Calculated properties

CuZrTiO5 (P2_12_12_1), at 600 K by r²SCAN => cubic forces at classical thermal displacements percent of harmonic 21, four phonon percent of heat carrying phonons scattering 11, tunnelling percent of conductivity 47
Sr2Si5N8 (Pnma) by PBEsol, at the ground state's structure => estimated depth of Ce³⁺'s 5d level below the conduction band 1.07 eV
HgInSI (P3m1) by r2SCAN+rVV10 => electron density of states mass 0.17 m_e, effective density of conduction states at 300 K 1.7e+18 per cm³, distance to the next conduction band 2.85 eV, hole mass 0.68 m_e, hole density of states mass 1.9 m_e, effective density of valence states at 300 K 6.6e+19 per cm³
CuMgCoO4 (Imma) by r2SCAN+U shifted to the HSE06 gap => refractive index at 589 nm (along a) 2.52, refractive index at 589 nm (along b) 2.59, refractive index at 589 nm (along c) 2.67